First-principles data

When ZnInSb (Pnma) is calculated with r2SCAN+rVV10, the cell volume per atom is 24.5 Å^3/atom. When tetragonal Au-Ag-Ga compound Au₂AgGa (I-4) is calculated with DFT-PBEsol, the cell volume per atom is 17.0 Å^3/atom.